We ran HSE06 on NiP4O12 (C2/c) and found that its max. abs. magnetic moment per Ni atom (within atomic spheres) is 0.98 Bohr magnetons and its max. abs. magnetic moment per O atom (within atomic spheres) is 0.36 Bohr magnetons.
When BaMnP2O8 (P-3) is calculated with HSE06, the max. abs. magnetic moment per Mn atom (within atomic spheres) is 2.61 Bohr magnetons.
We ran HSE06 on RbV2MoO8 (P-1) and found that its max. abs. magnetic moment per Mo atom (within atomic spheres) is 0.47 Bohr magnetons.
When K3ZnFe2F9 (C2) is calculated with HSE06, the max. abs. magnetic moment per Fe atom (within atomic spheres) is 3.44 Bohr magnetons.